First-principles data

r²SCAN gives Hf$_{4}$ScZr$_{4}$ (space group I4/mmm) a density of states at the Fermi level of 1.39 per eV per atom.